Calculated properties

| formula | symmetry | system | theory | remark | result |
|---|---|---|---|---|---|
| AgAuS2 | C2/m | +1% uniaxial strain along [100] | DFT (LDA) | - | lowest q = 0 optical phonon frequency ν$_{opt}$ (minus sign if imaginary) 57.79 cm⁻¹ |
| potassium manganese phosphide KMnP | P4/nmm, #129 | - | DFT (r2SCAN) | - | mean-field estimate of the ordering temperature 1230 K; Θ$_{CW}$ -2430 K; total magnon bandwidth W$_{mag}$ 142 meV; minimum spin-wave velocity 9.3 km s⁻¹ |
| intermetallic Pt$_3$Ni$_2$In | P4/mmm, #123 | - | MS0 | - | computed band gap 0.00 eV |
| Au2SiSb | R-3m | - | DFT (r2SCAN) | - | ε$_2$^inter(0.5 eV) 63; ε$_2$^inter(0.75 eV) 63; ε$_2$^inter(1 eV) 68; ε$_2$^inter(1.25 eV) 54; ε$_2$^inter(1.5 eV) 37; ε$_2$^inter(2 eV) 24 |
| CuAgO3 | C2 | 1 + 1 superlattice | DFT (r2SCAN) | doubtful | directionally averaged hole effective mass (harmonic mean) 3.011 m_e |
| β-Bi$_2$Mo$_2$O$_9$ | - | - | r2SCAN+rVV10, corrected for spin-orbit coupling | - | formation energy per atom -1.81 eV per atom |
| monoclinic HfO$_2$ | P2$_1$/c, #14 | (Sr$_{Hf}$ + Mg$_{Hf}$) complex | hybrid DFT (HSE06) | the host may rearrange around Mg_Hf–Sr_Hf(+1); a lower state of Mg_Hf–Sr_Hf(+1) may be missing | total magnetic moment in charge state +1 1 μ_B |
| GaAlN2 | P4/nmm | - | DFT-PBEsol | - | volume 8.9 Å^3/atom |
| intermetallic LaRu$_2$Ga$_2$ | I4/mmm, #139 | - | DFT (r2SCAN) | - | bandwidth of hyperbolic dispersion 0.00 eV; mean interband ε″ (800–2500 nm) 45 |
| NaMoO(PO$_4$) | C2/c, #15 | - | hybrid DFT (HSE06) | - | computed direct gap E$_g$^dir 0.83 eV |
| Y2MnTe4 | Fd-3m | - | r2SCAN+rVV10 | - | elastic constant C$_{11}$ 60.8 GPa; elastic constant C$_{12}$ 39.4 GPa; elastic constant C$_{44}$ 18.8 GPa |
| Sr$_3$VPO$_8$ | R3m, #160 | at a pressure of 10 GPa | DFT (r2SCAN) | - | lowest q = 0 optical phonon frequency ν$_{opt}$ (minus sign if imaginary) 35.49 cm⁻¹ |
| LuCo | P21/m | - | DFT (r2SCAN) | - | unit cell dimension a 3.973 angstrom; cell parameter along the b axis 3.772 angstrom; unit-cell parameter c 5.296 angstrom; density 10.56 g/cm^3; average nearest-neighbor distance ⟨d$_{NN}$⟩ 2.500 angstrom; mean nearest-neighbour (NN) distance of lutetium for a coordination number of 7 2.864 angstrom |
| tetragonal CsAuBr3 perovskite | I4/mmm | - | r2SCAN + spin-orbit coupling | The undoped crystal's own electrons and holes change the coefficient by 10 μV/K or more up to 10¹⁹ per cm³ at 600 K and up to 10¹⁹ at 900 K, and the second set's often at heavier doping and lower temperature too. Those values hang on the gap, and on giving electrons and holes the same relaxation time. r2SCAN usually makes a gap too narrow. HSE06 gives these bands a gap of 0.72 eV | intrinsic S at 300 K -32 uV/K; intrinsic S at 600 K -21 uV/K; intrinsic S at 900 K -14 uV/K |
| intermetallic CaIrAl$_2$ | Pnma, #62 | - | DFT (r2SCAN) | - | Ca 3d PDOS at E$_F$ (states/eV/Ca atom) 0.16; Ir 5d PDOS at E$_F$ (states/eV/Ir atom) 0.21; Al 3p PDOS at E$_F$ (states/eV/Al atom) 0.18 |
| intermetallic Nb$_8$Ru | I4/mmm, #139 | - | DFT (r2SCAN) | - | lightness in the CIE L*a*b* color space 84; CIELAB a* -1; b* coordinate in CIELAB colour space 3; chroma C* 4 |